DFT results

According to r²SCAN, BBe2F2O3Tl [R32] has a static dielectric constant of 9.9.

At the r²SCAN level, GaMnSe3 [Pnma] (at 300 K) shows a cubic forces at classical thermal displacements percent of harmonic of 21, a four phonon percent of heat carrying phonons scattering of 8 and a tunnelling percent of conductivity of 6.

At the r²SCAN level, Al3Ir [P6_3/mmc] shows a mean Bader basin volume (Ir) of 41.4 Å³ and a mean Bader basin volume (Al) of 6.6 Å³.

According to r²SCAN+U, O9Sc2Ti4 [Cc] has a gap slope with pressure of -15.8 meV/GPa, a computed gap slope with log volume of 3.01 eV, a computed least direct gap slope with log volume of 2.92 eV, a log moment slope with log volume of 0.49 and a hydrostatic bulk modulus of 191 GPa.

At the r²SCAN+rVV10 level, BaBi3Sn2 [Pmmn] shows a states at Fermi level with spin-orbit coupling of 0.39 per eV per atom.

According to r²SCAN with spin–orbit coupling, Au2Ba5O8 [I4/mmm] has a undoped Seebeck coefficient (900 K) of -645 μV/K.

At the r²SCAN+rVV10 level, AlCdCuHgTe4 [I-4] shows a shear modulus of 18 GPa and a Young's modulus of 49 GPa.

According to r²SCAN, the (10-10) surface of GaGeO3 [P-31m] (outermost layer GaO2, subsurface Ge2O2) has a computed gap at face of 2.87 eV.

According to SevenNet-l3i5 (machine-learned potential), Co5Ni4Ta2W [Pmm2] has a shear modulus (Hill average) of 75.32 GPa, a Young's modulus (Hill average) of 204.6 GPa, a Poisson's ratio (Hill average) of 0.358, a longitudinal speed of sound in a polycrystal of 5.261 km/s, a transverse speed of sound in a polycrystal of 2.473 km/s and an elastic Debye temperature of 361.2 K.

At the r²SCAN level, Ir3Si2Y [Imma] (remark: metallic, and in good metals electrons carry most of the heat) shows a bulk over shear modulus of 1.89, a longitudinal sound speed of 5.45 km/s, a transverse sound speed of 3.03 km/s, a mean sound speed of 3.38 km/s, a Debye temperature of 399 K and a minimum lattice thermal conductivity of 1.0 W/(m K).

According to EAM (force field), Ag3AuTa6 [Amm2] (remark: doubtful: it relaxed to a cell whose proportions differ from the given one's by over 8%) has a volume of 18.2 Å³ per atom.

According to r²SCAN, Mn3Si4 [I4/mmm] has a volume of 10.8 Å³ per atom.

According to r²SCAN, As4La2Ni3 [P-4m2] has a states at the Fermi level of 0.42 per eV per atom.

According to r²SCAN, the (01-11) surface of CaCu2F9 [P321] (outermost layer F, subsurface 3 F, from the bulk band edges) (remark: The work function lies outside the usual range, so it may be wrong; The electron affinity lies outside the usual range, so it may be wrong) has a surface electron affinity of 9.17 eV.

At the PBEsol level, Ba4ClSbTe2 [I4/mmm] shows a hole mass (harmonic mean over directions) of 0.308 m_e, a shear modulus (Hill average) of 16.60 GPa, a Young's modulus (Hill average) of 41.80 GPa, an elastic constant C11 of 76.04 GPa, an elastic constant C12 of 8.05 GPa and an elastic constant C13 of 8.15 GPa.

According to r²SCAN, Fe5Ti4Zn [P4/mmm] has a reflectance (450 nm) of 48 %, a reflectance (550 nm) of 49 %, a reflectance (633 nm) of 47 % and a reflectance (650 nm) of 47 %.

At the r²SCAN+rVV10 level, C12H12BF2N3O [P-1] shows a bulk modulus of 14 GPa.

According to r²SCAN, the (011) surface of CoNi2 [Immm] (outermost layer Ni, subsurface Co) has an outer atoms move out from slab middle (Ni) of -0.10 Å.

At the r²SCAN+D4 level, Cu2O2Sr [I4_1/amd] (+0.8% uniaxial strain along [110]) shows a volume of 14.5 Å³ per atom.

At the r²SCAN level, the (010) surface of matteuccite (NaHSO4·H2O) (outermost layer O (out of HO), subsurface H (out of HO) and H) shows a filled surface states above valence top of 0.41 eV and a tensile surface stress averaged over directions of 0.6 N/m.

According to r²SCAN, KMg6(P3O10)(P2O7)2 [P21/m] has an energy above hull of 0.0 meV/atom, a cohesive energy of 5.45 eV/atom and a density of 3.08 g/cm³.

According to r²SCAN shifted to the HSE06 gap, NpO4Pu [R-3m] has a refractive index at 589 nm (across c) of 2.60 and a refractive index at 589 nm (along c) of 2.36.

At the r²SCAN level, NbNi2P2 [P-3m1] shows an electrons per atom (filled shells, Nb 4d) of 4.4, a band centre from the Fermi level (filled shells, Nb 4d) of -3.18 eV, an electrons per atom (filled shells, Ni 3d) of 8.8, a band centre from the Fermi level (filled shells, Ni 3d) of -2.62 eV, an electrons per atom (filled shells, P 3p) of 3.8 and a band centre from the Fermi level (filled shells, P 3p) of -5.05 eV.

At the r²SCAN with HSE06 band edges level, an O vacancy defect (Vac_O) in CaHfO5Si [C2/c] (site 4e at 0 0.09 0.25) (remark: further charges may be stable) shows a transition level above valence band (-1/-2) of 6.13 eV and a transition level below conduction band (-1/-2) of 0.58 eV.

At the r²SCAN level, Ba2HPd10 [Cmm2] shows a volume of 18.2 Å³ per atom.

At the HISS+SOC level, GeSe3Sn2Te [Cm] (remark: doubtful: it relaxed to a cell whose proportions differ from the given one's by over 8%) shows a computed band gap of 0.25 eV.

According to HSE06 with spin–orbit coupling, the AlxGa1−xN (x = 0.25)–InxAl1−xN (x = 0.0625) heterointerface, pseudomorphic on GaN(0001) (remark: this method failed a lab check: barrier for holes) has a hole barrier from the first layer into the second of 0.340 eV.

At the r²SCAN level, Pd8Au2Te [Immm] shows a colour CIELAB (L*) of 80, a colour CIELAB (a*) of 2, a colour CIELAB (b*) of 3 and a colour CIELAB (C*) of 4.

At the r²SCAN with spin–orbit coupling level, FeGaRh4Zn2 [P4/mmm] shows a magnetic anisotropy constant of -0.60 MJ/m³, a magnetic anisotropy energy of -0.40 meV per magnetic atom and a spin magnetisation of 0.51 T.

At the r²SCAN+SOC level, AgCuMo8 [P-1] (remark: doubtful: it includes the strain energy of another functional's geometry) shows a formation energy of 0.33 eV per atom.

At the r²SCAN with spin–orbit coupling level, ScSb3S6 [P21/m] (remark: The undoped crystal's own electrons and holes change the coefficient by 10 μV/K or more up to 10¹⁸ per cm³ at 900 K, and the second set's often at heavier doping and lower temperature too. Those values hang on the gap, and on giving electrons and holes the same relaxation time. r2SCAN usually makes a gap too narrow. HSE06 gives these bands a gap of 1.38 eV) shows a undoped Seebeck coefficient (600 K) of -143 μV/K and a undoped Seebeck coefficient (900 K) of -89 μV/K.

According to r²SCAN+rVV10, NaSH·H2O [C2/m] has an electron mass (at 27° from the normal to the ab plane) of 0.41 m_e, an electron mass (along b) of 0.46 m_e and an electron mass (at 5° from [10−1]) of 0.48 m_e.